formula  symmetry  functional  remark  result
Al2AsP  P3m1, no. 156  PBEsol  -  volume of the unit cell 86.60 Å³; number of formula units Z 1; volume per atom 21.65 Å³
fcc tin  -  r2SCAN  doubtful: the k-mesh, or the interpolation on it, may be too coarse  volume of the unit cell 108.8 Å³; number of atoms in the cell 4; volume per atom 27.20 Å³
barium titanium sulfide  Cmmm, no. 65  PBEsol  -  volume of the conventional unit cell 433.7 Å³; number of formula units Z 4
CaYIrZn  C2, no. 5  SevenNet-l3i5 (machine-learned potential)  -  unit cell volume (Z = 2) 187.3 Å³
Ho5BTe4  I4, no. 79  r2SCAN  -  unit cell volume 539.8 Å³; number of atoms in the cell 20
A15 V3Al  -  PBEsol  -  cell volume V 107.3 Å³; number of formula units Z 2; volume per atom 13.41 Å³
hexagonal Laves phase zirconium dialuminide  -  revTPSS  -  conventional cell volume 209.0 Å³; number of atoms in the cell 12
TaMo  Pm-3m, no. 221  PW91  -  cell volume (2 atoms) 33.82 Å³
Cs3TlCo2Br8  P-3m1, no. 164  r2SCAN+U+rVV10  -  volume of the unit cell 532.4 Å³; number of formula units Z 1; volume per atom 38.03 Å³
ordered Cd0.6Zn0.4Te0.8Se0.2  Cm, no. 8  PET-OMat-S (machine-learned potential)  -  unit cell volume (20 atoms) 642.1 Å³
B2 PdCu  Pm-3m, no. 221  r2SCAN  -  cell volume V 26.70 Å³; number of atoms in the cell 2
CaHfO3  R-3  PBEsol  -  cell volume V (hexagonal axes) 398.4 Å³; number of formula units Z 6
TiRh2  Cmmm, no. 65  r2SCAN  -  unit cell volume 170.8 Å³; number of formula units Z 4; volume per atom 14.23 Å³
Ge2ON2  Cmc21, no. 36  HSE06  -  unit cell volume (20 atoms) 278.0 Å³; volume per atom 13.90 Å³
Ba2Mg2TeSe3  Pm, no. 6  PBEsol+D3(BJ)  -  volume of the conventional unit cell 215.9 Å³; number of formula units Z 1
Ba2Sr2Zn  Fmmm  SevenNet-l3i5 (machine-learned potential)  -  volume of the conventional unit cell 997.0 Å³; number of formula units Z 4
SrSi7P10  P1, no. 1  r2SCAN  -  unit cell volume 365.9 Å³; number of atoms in the cell 18
InAlTe3  R-3  PET-OMAD-S (machine-learned potential)  -  cell volume (hexagonal axes) 872.6 Å³; number of formula units Z 6; volume per atom 29.09 Å³
Pr2C2H  C2/m  r2SCAN  -  cell volume V 174.4 Å³; number of formula units Z 2
Lu5GeS5  C2/m, no. 12  r2SCAN  -  unit cell volume 490.6 Å³; number of atoms in the cell 22; volume per atom 22.30 Å³
BaSr2ZrSn2O9  P3m1, no. 156  HSE06  -  unit cell volume 207.1 Å³; number of atoms in the cell 15
ecandrewsite (zinc metatitanate)  -  PBEsol  -  unit-cell volume (hexagonal axes) 307.9 Å³; number of formula units Z 6
Mg4Ag3In  P4/mmm  SCAN+rVV10  -  cell volume V 146.6 Å³; number of atoms in the cell 8; volume per atom 18.32 Å³
Nb2VC2  C2/m  r2SCAN  -  conventional cell volume (20 atoms) 244.4 Å³
strontium orthogermanate  I4/mmm, no. 139  r2SCAN+D3(BJ)-ATM  -  unit cell volume (Z = 2) 180.2 Å³; volume per atom 12.87 Å³
MgLaYAl  F-43m, no. 216  PBEsol  -  unit-cell volume 416.0 Å³; number of formula units Z 4
nickel oxide  Fm-3m, no. 225  r2SCAN  not the ground state; doubtful  unit-cell volume 73.43 Å³; number of atoms in the cell 8
Rb2KTeH  P4/mmm, no. 123  PBEsol  -  cell volume (Z = 1) 162.0 Å³; volume per atom 32.41 Å³
Zr3N  P6322, no. 182  r2SCAN  -  unit cell volume 146.6 Å³; number of formula units Z 2
V2Rh  I4/mmm, no. 139  BEEF-vdW  -  unit-cell volume (Z = 2) 82.28 Å³
Ti2ICl3  Pmn21, no. 31  r2SCAN+U+rVV10  -  unit cell volume 320.9 Å³; number of formula units Z 2; volume per atom 26.74 Å³
La4Co3O9  Pnma  r2SCAN+U  -  unit-cell volume (64 atoms) 885.8 Å³